Simulation summary

We ran PBEsol on tetragonal Rh3Ti2Y (space group P4/mmm, #123) (on the lattice of YHf2Rh3) (remark: doubtful) and found that its density of states N(E) averaged over approximately E_F ± 0.2 eV is 0.869 states/eV per atom. When monoclinic Au2F8Zn (space group C2/m, #12) is calculated with r2SCAN+rVV10 shifted to the HSE06 gap, the refractive index along c* at a wavelength of 589 nm is 1.57, the refractive index n_b at 589 nm is 1.85 and the index of refraction along a at a wavelength of 589 nm is 1.88. When interstitial Co diffusion in monoclinic O2Zr (space group P21/c, #14) (3+ charge state, unpaired electrons: 2) is calculated with r2SCAN (remark: If the spin changes on the way, to 4 unpaired electrons, the barrier in r2SCAN could be as low as 2.93 eV), the E_m in the (1 0 0) plane is 3.10 eV and the upper-bound migration barrier for 3D percolation is 3.21 eV. When amorphous W64Fe18P11N7 is calculated with r2SCAN (remark: a learned potential made the glass), the gravimetric density is 15.344 g/cm^3, the average CN is 11.747, the mean nearest-neighbour bond distance is 2.737 Å and the energy of formation is 0.191 eV per atom. When TiCuAl (space group Cmcm) is calculated with r2SCAN, the unscreened plasma energy of the conduction electrons is 3.83 eV, the lowest unscreened intraband plasma energy over electric-field directions is 3.03 eV, the energy of the lowest plasmon mode is 16.06 eV, the α_s (opaque sample) is 45 %, the light transmittance τ_v of a 10 nm layer is 25 % and the width of the hyperbolic region is 0.00 eV. When AgMg2InTe4 (space group I-42m) is calculated with HSE06, the HSE06 birefringence at 248 nm is 0.070 and the real part of the complex refractive index at 248 nm from HSE06 bands is 2.98. When rhombohedral GeO3Ti (space group R-3, #148) is calculated with strained cells' levels (r2SCAN, without spin-orbit coupling), the hole deformation potential Ξ_h is 1.8 eV. We ran r2SCAN on Mn7Pd9 (space group I4/mmm) and found that its S11 + S12 at 0 K is 6.79 1/TPa, its S13 at 0 K is -4.06 1/TPa and its S33 at 0 K is 9.69 1/TPa. When neutral V_{In} in tetragonal CuInSe4Sn (space group I-4, #82) (In-rich) is calculated with r2SCAN, the E_f is 3.58 eV. When tetragonal Al3CaMg (space group I-4m2, #119) is calculated with r2SCAN, the real dielectric function ε_1(633 nm) is 3.1 and the imaginary dielectric function ε_2(633 nm) is 34. We ran HSE06+SOC on electrons in Ba2ZnO3 (space group C2/c) and found that its Seebeck coefficient S at T = 300 K and doping concentration 1e+18 cm⁻³ is -365 μV/K, its Seebeck coefficient S at T = 300 K and doping concentration 1e+19 cm⁻³ is -178 μV/K, its Seebeck coefficient S at T = 300 K and doping concentration 1e+20 cm⁻³ is -56 μV/K and its Seebeck coefficient S at T = 300 K and doping concentration 1e+21 cm⁻³ is -35 μV/K. We ran r2SCAN on hexagonal BCaNi4 (space group P6/mmm, #191) and found that its absorption cross section per unit volume of a small sphere in water from 400 to 700 nm is 18 μm²/μm³ and its absorption cross section per unit volume of a small sphere in water from 700 to 1350 nm is 5.0 μm²/μm³. We ran r2SCAN+rVV10 on amorphous Al72Ti19Mg9 oxide (remark: a learned potential made the glass) and found that its harmonic lattice specific heat C_V at 100 K is 0.227 J/g·K, its harmonic lattice specific heat C_V at 150 K is 0.398 J/g·K, its harmonic lattice specific heat C_V at 200 K is 0.547 J/g·K, its harmonic lattice specific heat C_V at 250 K is 0.668 J/g·K, its harmonic lattice specific heat C_V at 300 K is 0.762 J/g·K and its harmonic lattice specific heat C_V at 400 K is 0.890 J/g·K. When Ba3ZnGa2 (space group Cmmm) is calculated with r2SCAN, the Ba 5d PDOS at E_F (states/eV/Ba atom) is 0.62, the Zn 3d PDOS at E_F (states/eV/Zn atom) is 0.004, the Ga 4s PDOS at E_F (states/eV/Ga atom) is 0.041 and the Ga 4p PDOS at E_F (states/eV/Ga atom) is 0.97. When hexagonal GeN2Ti3 (space group P63/mmc, #194) is calculated with r2SCAN, the superconducting gap Δ is 0.47 meV, the relative spread of SC gap values is 54 %, the London magnetic penetration depth is 67 nm, the coherence length is 110 nm, the electronic specific heat coefficient γ including electron-phonon enhancement is 9.0 mJ/(K² mol of formula units) and the N_↑(E_F) + N_↓(E_F) is 0.42 per eV per atom. We ran r2SCAN on monoclinic LiO5RbSi2 (space group P21, #4) and found that its Si–O nearest-neighbor distance is 1.57 Å, its Li–O nearest-neighbor distance is 1.91 Å and its Rb–O nearest-neighbor distance is 2.81 Å. When orthorhombic Cu3GaLa2 (space group Pmm2, #25) is calculated with r2SCAN, the La 5d orbital occupancy per atom is 2.3, the normalized first moment of the occupied La 5d projected density of states about E_F is -2.22 eV, the La 4f orbital occupancy per atom is 0.2, the normalized first moment of the occupied La 4f projected density of states about E_F is -1.62 eV, the Cu 3d orbital occupancy per atom is 9.7 and the normalized first moment of the occupied Cu 3d projected density of states about E_F is -3.18 eV. We ran r2SCAN on orthorhombic In2MgPt (space group Cmcm, #63) and found that its width of the hyperbolic region is 0.00 eV and its absorptive part ε_2 of the interband dielectric function averaged from 800 to 2500 nm is 30. When orthorhombic GaIr2Ni5 (space group Fmmm, #69) is calculated with r2SCAN, the Ni 3d PDOS at E_F (states/eV/Ni atom) is 1.04, the Ir 5d PDOS at E_F (states/eV/Ir atom) is 1.17, the Ga 4s PDOS at E_F (states/eV/Ga atom) is 0.049 and the Ga 4p PDOS at E_F (states/eV/Ga atom) is 0.26. When monoclinic ordered TiS0.8Se1.2 (space group Cm, #8) (Cm order with 47% unlike pairs) is calculated with r2SCAN+D3(BJ), the density of states N(E) averaged over approximately E_F ± 0.4 eV is 0.258 states/eV per atom and the relative energy vs. the C2/m ordering with 53% heteroatomic pairs is -2.195 meV atom⁻¹. We ran HSE06 on the (110) surface of PtGaTaO6 (space group P42nm) (ending in 3 O over Pt2Ga2Ta2O6, from the bulk band edges) and found that its E_vac − E_VBM is 8.44 eV. When orthorhombic O4Sc4Se3 (space group Amm2, #38) is calculated with r2SCAN+SOC (remark: The undoped crystal's own electrons and holes change the coefficient by 10 μV/K or more up to 10¹⁸ per cm³ at 900 K, and the second set's often at heavier doping and lower temperature too. Those values hang on the gap, and on giving electrons and holes the same relaxation time. r2SCAN usually makes a gap too narrow. HSE06 gives these bands a gap of 1.39 eV), the electrical conductivity per relaxation time σ/τ of the undoped material at 600 K is 0.0029 ×10¹⁸ per Ω m s and the electrical conductivity per relaxation time σ/τ of the undoped material at 900 K is 0.10 ×10¹⁸ per Ω m s. We ran r2SCAN on CaPd4In (space group F-43m) and found that its Ca 3d PDOS at E_F (states/eV/Ca atom) is 0.12, its Pd 4d PDOS at E_F (states/eV/Pd atom) is 0.47, its In 5s PDOS at E_F (states/eV/In atom) is 0.082 and its In 5p PDOS at E_F (states/eV/In atom) is 0.23. We ran r2SCAN on orthorhombic GaLa2Ru2 (space group Cmce, #64) and found that its imaginary part of the interband dielectric function at 3 eV is 19 and its imaginary part of the interband dielectric function at 5 eV is 7.5. We ran r2SCAN+SOC on holes in the valence band of orthorhombic O4S3Y4 (space group Amm2, #38) and found that its Seebeck coefficient S at T = 600 K and doping concentration 1e+18 cm⁻³ is 621 μV/K, its Seebeck coefficient S at T = 600 K and doping concentration 1e+19 cm⁻³ is 424 μV/K, its Seebeck coefficient S at T = 600 K and doping concentration 1e+20 cm⁻³ is 232 μV/K and its Seebeck coefficient S at T = 600 K and doping concentration 1e+21 cm⁻³ is 71 μV/K. When TiRu(100) [Pm-3m] deposited on MgSiAs2(101) [I-42d] is calculated with r2SCAN+rVV10, the d_min (film–substrate) is 2.37 Å and the interface dipole barrier is -0.08 eV. When a random alloy of Hg0.486Cd0.514Te (space group F-43m) is calculated with HSE06, the theoretical band gap with SOC is 0.47 eV and the theoretical band gap bowing parameter is 0.13 eV. When orthorhombic Ca2GaO5Rh (space group Cmc21, #36) is calculated with r2SCAN (remark: signs depend on the cell's orientation), the piezoelectric strain constant d15 is 15.0 pC/N, the piezoelectric strain constant d24 is 2.6 pC/N, the piezoelectric strain constant d31 is -0.3 pC/N, the piezoelectric strain constant d32 is -5.8 pC/N and the piezoelectric strain constant d33 is 20.0 pC/N. When cubic GaMn2Ti (space group Fm-3m, #225) (on the lattice of WMn2Ga) is calculated with PBEsol+DMFT, the theoretical E_gap is 0.00 eV. We ran r2SCAN on cubic La6Mg23Sb (space group Fm-3m, #225) and found that its K_0 is 40 GPa. When Zr5Al3N (space group P63/mcm) is calculated with r2SCAN, the modulus of rigidity (G) is 76.5 GPa, the Young's modulus is 189 GPa, the Poisson coefficient is 0.24, the volumetric mass density is 5.53 g/cm^3, the B is 119 GPa and the universal elastic anisotropy index is 0.10. We ran r2SCAN on trigonal Mn8SiTa3 (space group P3m1, #156) and found that its ρλ along the worst axis is 37.8 ×10⁻¹⁶ Ω m².